* Br1 Cd1 Cl1 O2 Sn2 [Cm]: r2SCAN+rVV10 layer thickness between outermost nuclei 3.84 Å, layer spacing in the crystal 6.59 Å, shortest contact between layers 3.82 Å